Within r²SCAN, GaNi4Ta (space group C2/m) (remark: metallic, and in good metals electrons carry most of the heat) is found to have a bulk over shear modulus of 2.80, a longitudinal sound speed of 5.33 km/s, a transverse sound speed of 2.62 km/s, a mean sound speed of 2.94 km/s, a Debye temperature of 382 K and a minimum lattice thermal conductivity of 1.1 W/(m K).
MgSeF6 (space group P21/c) was studied in r²SCAN, where its bulk over shear modulus equals 0.90, its longitudinal sound speed equals 4.39 km/s, its transverse sound speed equals 2.94 km/s, its mean sound speed equals 3.21 km/s, its Debye temperature equals 405 K and its minimum lattice thermal conductivity equals 1.0 W/(m K).
AgNi8La3 (space group R3m) was studied in r²SCAN (remark: metallic, and in good metals electrons carry most of the heat), where its bulk over shear modulus equals 3.18, its longitudinal sound speed equals 4.31 km/s, its transverse sound speed equals 2.03 km/s, its mean sound speed equals 2.28 km/s, its Debye temperature equals 273 K and its minimum lattice thermal conductivity equals 0.75 W/(m K).
C9H7N5 (space group P-1) was studied in r²SCAN+rVV10, where its bulk over shear modulus equals 2.65, its longitudinal sound speed equals 3.69 km/s, its transverse sound speed equals 1.85 km/s, its mean sound speed equals 2.07 km/s, its Debye temperature equals 288 K and its minimum lattice thermal conductivity equals 0.89 W/(m K).
Within r²SCAN, Sn3ZnBa3 (space group C2/m) (remark: metallic, and in good metals electrons carry most of the heat) is found to have a bulk over shear modulus of 1.62, a longitudinal sound speed of 3.25 km/s, a transverse sound speed of 1.89 km/s, a mean sound speed of 2.10 km/s, a Debye temperature of 190 K and a minimum lattice thermal conductivity of 0.36 W/(m K).
Within r²SCAN, monoclinic Cu2SiS3 is found to have a bulk over shear modulus of 2.26, a longitudinal sound speed of 5.88 km/s, a transverse sound speed of 3.10 km/s, a mean sound speed of 3.47 km/s, a Debye temperature of 398 K and a minimum lattice thermal conductivity of 1.0 W/(m K).
Within r²SCAN, Be2NaRb3H8 (space group P-3m1) is found to have a bulk over shear modulus of 1.48, a longitudinal sound speed of 4.09 km/s, a transverse sound speed of 2.44 km/s, a mean sound speed of 2.70 km/s, a Debye temperature of 325 K and a minimum lattice thermal conductivity of 0.82 W/(m K).
RbGeTaS5 (space group P-1) was studied in r²SCAN+rVV10, where its bulk over shear modulus equals 1.65, its longitudinal sound speed equals 3.22 km/s, its transverse sound speed equals 1.87 km/s, its mean sound speed equals 2.07 km/s, its Debye temperature equals 212 K and its minimum lattice thermal conductivity equals 0.46 W/(m K).
C2H10N2O8P2Zn2 (space group C2/c) was studied in r²SCAN+rVV10, where its bulk over shear modulus equals 1.75, its longitudinal sound speed equals 4.94 km/s, its transverse sound speed equals 2.81 km/s, its mean sound speed equals 3.13 km/s, its Debye temperature equals 447 K and its minimum lattice thermal conductivity equals 1.4 W/(m K).
C16H12CdCl2N4O2 (space group C2/c) was studied in r²SCAN+rVV10, where its bulk over shear modulus equals 2.04, its longitudinal sound speed equals 3.49 km/s, its transverse sound speed equals 1.90 km/s, its mean sound speed equals 2.12 km/s, its Debye temperature equals 287 K and its minimum lattice thermal conductivity equals 0.84 W/(m K).
Zn4Pd5Mo (space group P4/mmm) was studied in r²SCAN (remark: metallic, and in good metals electrons carry most of the heat), where its bulk over shear modulus equals 2.36, its longitudinal sound speed equals 5.12 km/s, its transverse sound speed equals 2.67 km/s, its mean sound speed equals 2.98 km/s, its Debye temperature equals 367 K and its minimum lattice thermal conductivity equals 1.0 W/(m K).
Au6La2Ca (space group P6/mmm) was studied in r²SCAN (remark: metallic, and in good metals electrons carry most of the heat), where its bulk over shear modulus equals 6.50, its longitudinal sound speed equals 2.82 km/s, its transverse sound speed equals 1.01 km/s, its mean sound speed equals 1.15 km/s, its Debye temperature equals 118 K and its minimum lattice thermal conductivity equals 0.32 W/(m K).
SrHfBi2 (space group R-3m) was studied in r²SCAN+rVV10 (remark: metallic, and in good metals electrons carry most of the heat), where its bulk over shear modulus equals 1.70, its longitudinal sound speed equals 3.23 km/s, its transverse sound speed equals 1.86 km/s, its mean sound speed equals 2.06 km/s, its Debye temperature equals 195 K and its minimum lattice thermal conductivity equals 0.39 W/(m K).
Within r²SCAN, CaAlO4B (space group Ccc2) is found to have a bulk over shear modulus of 3.17, a longitudinal sound speed of 7.16 km/s, a transverse sound speed of 3.38 km/s, a mean sound speed of 3.80 km/s, a Debye temperature of 482 K and a minimum lattice thermal conductivity of 1.4 W/(m K).
C16H20N2 (space group P21/c) was studied in r²SCAN+rVV10, where its bulk over shear modulus equals 2.31, its longitudinal sound speed equals 3.90 km/s, its transverse sound speed equals 2.05 km/s, its mean sound speed equals 2.29 km/s, its Debye temperature equals 336 K and its minimum lattice thermal conductivity equals 1.1 W/(m K).
MgAs2Se4 (space group R-3m) was studied in r²SCAN+rVV10, where its bulk over shear modulus equals 1.70, its longitudinal sound speed equals 3.82 km/s, its transverse sound speed equals 2.19 km/s, its mean sound speed equals 2.43 km/s, its Debye temperature equals 256 K and its minimum lattice thermal conductivity equals 0.57 W/(m K).
YZr5N6 (space group C2/m) was studied in r²SCAN (remark: metallic, and in good metals electrons carry most of the heat), where its bulk over shear modulus equals 1.59, its longitudinal sound speed equals 8.04 km/s, its transverse sound speed equals 4.70 km/s, its mean sound speed equals 5.21 km/s, its Debye temperature equals 671 K and its minimum lattice thermal conductivity equals 1.8 W/(m K).
Experimentally, VO (Fm-3m) has a Debye temperature of 614 K. VO (space group Pmmn) was studied in r²SCAN+U, where its bulk over shear modulus equals 1.71, its longitudinal sound speed equals 7.59 km/s, its transverse sound speed equals 4.35 km/s, its mean sound speed equals 4.83 km/s, its Debye temperature equals 667 K and its minimum lattice thermal conductivity equals 2.0 W/(m K).
AgPdBaSb2 (space group P4/nmm) was studied in r²SCAN+rVV10 (remark: metallic, and in good metals electrons carry most of the heat), where its bulk over shear modulus equals 2.39, its longitudinal sound speed equals 3.77 km/s, its transverse sound speed equals 1.95 km/s, its mean sound speed equals 2.19 km/s, its Debye temperature equals 222 K and its minimum lattice thermal conductivity equals 0.50 W/(m K).
Within r²SCAN+U, K6Na2MnW6O24·12H2O (space group R-3m) is found to have a bulk over shear modulus of 3.03, a longitudinal sound speed of 3.75 km/s, a transverse sound speed of 1.79 km/s, a mean sound speed of 2.02 km/s, a Debye temperature of 263 K and a minimum lattice thermal conductivity of 0.78 W/(m K).
MgWF6 (space group R-3) was studied in r²SCAN+U, where its bulk over shear modulus equals 1.29, its longitudinal sound speed equals 2.97 km/s, its transverse sound speed equals 1.83 km/s, its mean sound speed equals 2.02 km/s, its Debye temperature equals 253 K and its minimum lattice thermal conductivity equals 0.65 W/(m K).
Within r²SCAN+rVV10, GaPTeSe3 (space group P1) is found to have a bulk over shear modulus of 1.61, a longitudinal sound speed of 3.06 km/s, a transverse sound speed of 1.78 km/s, a mean sound speed of 1.98 km/s, a Debye temperature of 195 K and a minimum lattice thermal conductivity of 0.40 W/(m K).
NiTaP8 (space group P-31c) was studied in r²SCAN (remark: metallic, and in good metals electrons carry most of the heat), where its bulk over shear modulus equals 1.40, its longitudinal sound speed equals 7.11 km/s, its transverse sound speed equals 4.30 km/s, its mean sound speed equals 4.75 km/s, its Debye temperature equals 571 K and its minimum lattice thermal conductivity equals 1.4 W/(m K).
In experiments on Hf (P63/mmc), the longitudinal speed of sound is 3671 m/s and the Debye temperature is 254 K. In experiments on Hf (hcp, P63/mmc), the transverse speed of sound is 2000 m/s. Within r²SCAN, Hf (space group R-3m) (remark: metallic, and in good metals electrons carry most of the heat) is found to have a bulk over shear modulus of 1.90, a longitudinal sound speed of 3.76 km/s, a transverse sound speed of 2.09 km/s, a mean sound speed of 2.33 km/s, a Debye temperature of 246 K and a minimum lattice thermal conductivity of 0.55 W/(m K).